DFT results

LDA predicts that the (100) facet of ZnCa2O3 [#36] (d_slab = 11.2 Å) has a surface ionization energy of 3.62 eV.
r²SCAN+rVV10 predicts that InCd2AgS4 [#121] has a phonon free energy Fph(50 K) of 31 meV per atom, a phonon free energy Fph(100 K) of 25 meV per atom, a phonon free energy Fph(200 K) of 2 meV per atom, a phonon free energy Fph(298 K) of -31 meV per atom, a phonon free energy Fph(600 K) of -176 meV per atom and a phonon free energy Fph(1000 K) of -428 meV per atom.